First-principles data

Q: What does GGA-PBEsol give for BaLaFe₂O₆ in R32?
A: The unit cell volume (hexagonal axes) is 345.1 Å³ and the number of atoms in the cell is 30.

Task: estimate the r²SCAN result for Ba3Tm2ReO9 in P-3m1.
Answer: unit-cell volume (Z = 1) 224.6 Å³ and volume per atom 14.97 Å³

Q: What does PET-MAD-S 1.6+D3(BJ) (machine-learned potential) give for InGaS3 in Cm?
A: The cell volume V is 421.6 Å³ and the number of atoms in the cell is 20.

Task: estimate the GGA-PBE result for LiF (lithium fluoride).
Answer: unit-cell volume 67.18 Å³ and number of atoms in the cell 8